Calculated properties

When orthorhombic Sr8Cu3In4N5 (Immm) is calculated with r²SCAN, the mean net atomic charge of Sr from Bader analysis is 1.38 e, the mean net atomic charge of Cu from Bader analysis is 0.12 e, the mean net atomic charge of In from Bader analysis is -0.66 e and the mean net atomic charge of N from Bader analysis is -1.75 e.

When RuSbP (P21/c) is calculated with r²SCAN, the mean net atomic charge of Ru from Bader analysis is -0.15 e, the mean net atomic charge of Sb from Bader analysis is 0.40 e and the mean net atomic charge of P from Bader analysis is -0.25 e.

When cubic SrRh4Bi12 (Im-3) is calculated with r2SCAN+rVV10, the mean net atomic charge of Sr from Bader analysis is 1.37 e, the mean net atomic charge of Rh from Bader analysis is -0.59 e and the mean net atomic charge of Bi from Bader analysis is 0.08 e.

When SrYRu2Si2 (P4mm) is calculated with r²SCAN, the mean net atomic charge of Sr from Bader analysis is 1.30 e, the mean net atomic charge of Y from Bader analysis is 1.52 e, the mean net atomic charge of Ru from Bader analysis is -1.06 e and the mean net atomic charge of Si from Bader analysis is -0.35 e.

We ran r2SCAN+rVV10 on orthorhombic Sb2O2(SO4) (P21212) and found that its mean net atomic charge of Sb from Bader analysis is 2.05 e, its mean net atomic charge of S from Bader analysis is 4.08 e and its mean net atomic charge of O from Bader analysis is -1.36 e.

When monoclinic Ac4B4Br5 (C2/m) is calculated with r2SCAN+rVV10, the mean net atomic charge of Ac from Bader analysis is 1.85 e, the mean net atomic charge of B from Bader analysis is -0.84 e and the mean net atomic charge of Br from Bader analysis is -0.80 e.

We ran r²SCAN on TlAsS2O8 (R-3) and found that its mean net atomic charge of Tl from Bader analysis is 0.89 e, its mean net atomic charge of As from Bader analysis is 1.96 e, its mean net atomic charge of S from Bader analysis is 4.05 e and its mean net atomic charge of O from Bader analysis is -1.37 e.

When monoclinic Tl2SrFeCl6 (P21/c) is calculated with r2SCAN+U+rVV10, the mean net atomic charge of Tl from Bader analysis is 0.76 e, the mean net atomic charge of Sr from Bader analysis is 1.62 e, the mean net atomic charge of Fe from Bader analysis is 1.39 e and the mean net atomic charge of Cl from Bader analysis is -0.75 e.

When GdErH2Br4 (P-6m2) is calculated with r2SCAN+rVV10, the mean net atomic charge of Gd from Bader analysis is 1.90 e, the mean net atomic charge of Er from Bader analysis is 1.96 e, the mean net atomic charge of H from Bader analysis is -0.62 e and the mean net atomic charge of Br from Bader analysis is -0.66 e.

We ran r2SCAN+rVV10 on orthorhombic K2NaGaP2 (Ibam) and found that its mean net atomic charge of K from Bader analysis is 0.75 e, its mean net atomic charge of Na from Bader analysis is 0.79 e, its mean net atomic charge of Ga from Bader analysis is 0.76 e and its mean net atomic charge of P from Bader analysis is -1.53 e.

When rhombohedral PtAg6 (R-3m) is calculated with r²SCAN, the mean net atomic charge of Pt from Bader analysis is -0.50 e and the mean net atomic charge of Ag from Bader analysis is 0.08 e.

When triclinic C6H12N10O3 (P-1) is calculated with r2SCAN+rVV10, the mean net atomic charge of C from Bader analysis is 1.40 e, the mean net atomic charge of H from Bader analysis is 0.44 e, the mean net atomic charge of O from Bader analysis is -1.28 e and the mean net atomic charge of N from Bader analysis is -0.99 e.

We ran r2SCAN+rVV10 on orthorhombic CdGa2Cl4 (Pbam) and found that its mean net atomic charge of Cd from Bader analysis is 1.22 e, its mean net atomic charge of Ga from Bader analysis is 0.74 e and its mean net atomic charge of Cl from Bader analysis is -0.67 e.

We ran r2SCAN+rVV10 on monoclinic Ba3LaS4 (P2/c) and found that its mean net atomic charge of Ba from Bader analysis is 1.37 e, its mean net atomic charge of La from Bader analysis is 1.82 e and its mean net atomic charge of S from Bader analysis is -1.48 e.

We ran r2SCAN+rVV10 on orthorhombic Fr2NaInBi2 (Ibam) and found that its mean net atomic charge of Fr from Bader analysis is 0.66 e, its mean net atomic charge of Na from Bader analysis is 0.79 e, its mean net atomic charge of In from Bader analysis is 0.31 e and its mean net atomic charge of Bi from Bader analysis is -1.21 e.

We ran r2SCAN+rVV10 on CuV2Te4 (Fd-3m) and found that its mean net atomic charge of Cu from Bader analysis is 0.23 e, its mean net atomic charge of V from Bader analysis is 1.15 e and its mean net atomic charge of Te from Bader analysis is -0.63 e.

We ran r²SCAN on orthorhombic SrSeF (Immm) and found that its mean net atomic charge of Sr from Bader analysis is 1.62 e, its mean net atomic charge of Se from Bader analysis is -0.75 e and its mean net atomic charge of F from Bader analysis is -0.87 e.

We ran r²SCAN on Sc6ON5 (C2/m) and found that its mean net atomic charge of Sc from Bader analysis is 1.85 e, its mean net atomic charge of O from Bader analysis is -1.50 e and its mean net atomic charge of N from Bader analysis is -1.92 e.

We ran r2SCAN+U on tetragonal CsW2O6 (I41/amd) and found that its mean net atomic charge of Cs from Bader analysis is 0.92 e, its mean net atomic charge of W from Bader analysis is 3.10 e and its mean net atomic charge of O from Bader analysis is -1.19 e.

When alpha-ZrP (Zr(HPO4)2·H2O) is calculated with r2SCAN+rVV10, the mean net atomic charge of Zr from Bader analysis is 2.83 e, the mean net atomic charge of H from Bader analysis is 0.64 e, the mean net atomic charge of P from Bader analysis is 3.90 e and the mean net atomic charge of O from Bader analysis is -1.47 e.

When Ba2CuZn7 (P-4m2) is calculated with r²SCAN, the mean net atomic charge of Ba from Bader analysis is 1.23 e, the mean net atomic charge of Cu from Bader analysis is -0.38 e and the mean net atomic charge of Zn from Bader analysis is -0.30 e.

When monoclinic C8H6CdClN3O3S (P21) is calculated with r2SCAN+rVV10, the mean net atomic charge of Cl from Bader analysis is -0.66 e.

When Ag2Au5Zn3 (C2/c) is calculated with r²SCAN, the mean net atomic charge of Ag from Bader analysis is 0.15 e, the mean net atomic charge of Au from Bader analysis is -0.41 e and the mean net atomic charge of Zn from Bader analysis is 0.58 e.

When monoclinic Na3In(PO4)2 (C2/m) is calculated with r²SCAN, the mean net atomic charge of Na from Bader analysis is 0.89 e, the mean net atomic charge of In from Bader analysis is 2.09 e, the mean net atomic charge of P from Bader analysis is 3.86 e and the mean net atomic charge of O from Bader analysis is -1.56 e.